Q: What does HISS give for Pt2AgCu3 (P4/mmm)?
A: The unit-cell volume is 83.51 Å³ and the number of atoms in the cell is 6.

Task: estimate the DFT (r2SCAN) result for BaHfN2 (R-3m).
Answer: volume of the unit cell (hexagonal axes) 187.0 Å³, number of atoms in the cell 12 and volume per atom 15.58 Å³

Task: estimate the r²SCAN+D3(BJ) result for C6H4ClN3 (Fdd2).
Answer: conventional cell volume 2532 Å³ and number of formula units Z 16

Task: estimate the Tersoff (force field) result for Si3Ge (P3m1).
Answer: unit cell volume (4 atoms) 82.57 Å³